Computed values

Within DFT (r2SCAN), GaBr3 (P21/c) is found to have a unit cell volume of 558.9 Å³, a number of formula units Z of 4 and a volume per atom of 34.93 Å³.

Ta5Sb4 (I4/m) was studied in DFT (r2SCAN), where its cell volume V equals 379.3 Å³ and its number of formula units Z equals 2.

RbKPtH2 (R3m, no. 160) was studied in DFT (r2SCAN), where its conventional cell volume (hexagonal axes) equals 401.9 Å³ and its number of formula units Z equals 3.

Within DFT (r2SCAN), MgAg6In5 (C2/m) is found to have a cell volume of 484.3 Å³ and a number of formula units Z of 2.

HfTa2W8 (C2/m) was studied in hybrid DFT (HSE06), where its unit cell volume (22 atoms) equals 363.5 Å³.

Within DFT (r2SCAN), La2NiAl4Ge2 (I4/mmm, no. 139) is found to have a unit-cell volume of 362.1 Å³ and a number of formula units Z of 2.

VPd7 (Fm-3m, no. 225) was studied in HISS, where its cell volume V (32 atoms) equals 487.3 Å³ and its volume per atom equals 15.23 Å³.

Within r2SCAN+rVV10, CoRhTe4 (P2/m, no. 10) is found to have a volume of the conventional unit cell of 139.9 Å³, a number of atoms in the cell of 6 and a volume per atom of 23.32 Å³.

Tl3BiS4 (I4/mmm, no. 139) was studied in hybrid DFT (HSE06), where its cell volume (Z = 2) equals 407.4 Å³.

Within DFT (r2SCAN), Mg2Sc2Zr6C3N7 (Pmmm, no. 47) is found to have a unit cell volume of 240.2 Å³ and a number of atoms in the cell of 20.

Within r2SCAN+rVV10, BaGaN (C2/m, no. 12) is found to have a unit cell volume (Z = 4) of 277.6 Å³.

LiBiO3 (R-3c, no. 167) was studied in DFT (PBE), where its conventional cell volume (hexagonal axes, 30 atoms) equals 371.7 Å³ and its volume per atom equals 12.39 Å³.

Na2Mg7C18Cl16 (P-3m1, no. 164) was studied in r2SCAN+rVV10, where its conventional cell volume (Z = 1) equals 737.4 Å³.

Within DFT (PBEsol), SrY2Te4 (P2/m, no. 10) is found to have a conventional cell volume of 247.3 Å³ and a number of atoms in the cell of 7.

rutile NbO2 (P42/mnm, no. 136) was studied in DFT (PBE), where its cell volume (6 atoms) equals 71.78 Å³.

MgZnS2 (Cm, no. 8) was studied in DFT (PBEsol), where its cell volume equals 500.9 Å³, its number of atoms in the cell equals 24 and its volume per atom equals 20.87 Å³.

Within DFT (r2SCAN), Li3NbO4 (C2/m, no. 12) is found to have a unit cell volume of 343.4 Å³ and a number of atoms in the cell of 32.

Within r2SCAN+U, YMnO3 (P21/m, no. 11) is found to have a volume of the unit cell (Z = 2) of 127.0 Å³.

GdTiC2 (R-3m, no. 166) was studied in DFT (PBE), where its unit cell volume (hexagonal axes, Z = 3) equals 157.9 Å³.

NiPd4Bi (C2/m, no. 12) was studied in hybrid DFT (HSE06), where its cell volume V equals 187.8 Å³ and its number of formula units Z equals 2.

Mg16ZnAl12 (I-43m, no. 217) was studied in DFT (r2SCAN), where its unit cell volume equals 1133 Å³ and its number of atoms in the cell equals 58.

VNO2F6 (C2/m, no. 12) was studied in r2SCAN+D3(BJ) (remark: doubtful), where its conventional cell volume equals 243.3 Å³ and its number of atoms in the cell equals 20.

NbTiGa6 (C2/m, no. 12) was studied in DFT (PBEsol), where its unit cell volume equals 246.8 Å³ and its number of formula units Z equals 2.

Within r2SCAN+rVV10, LiPrBr2 (P63/mmc, no. 194) is found to have a conventional cell volume (8 atoms) of 192.6 Å³.